{"compound": "BS2ClF6", "space_group": "No. 1", "method": "rev-vdW-DF2", "unit cell volume (Z = 1) [Å³]": 174.4}
{"compound": "niobium rhenium fluoride NbReF8", "space_group": "No. 65", "method": "r2SCAN meta-GGA", "cell volume [Å³]": 258.4, "number of formula units Z": 2}
{"compound": "delafossite copper scandium oxide", "space_group": "No. 166", "method": "rigid-ion Morse (force field)", "volume of the unit cell (hexagonal axes) [Å³]": 152.7, "number of formula units Z": 3}
{"compound": "Sn", "space_group": "Pm-3m", "method": "LAK", "volume of the unit cell [Å³]": 31.70, "number of atoms in the cell": 1}